{"compound": "NaCeS₂", "space_group": "R3̄m, no. 166", "method": "SCAN0", "max. atomic spin moment m_s [μ_B]": 0.992}
{"compound": "MoVSe₄", "space_group": "P6̄m2, no. 187", "method": "DFT-LDA", "max. atomic spin moment m_s [μ_B]": 0.629}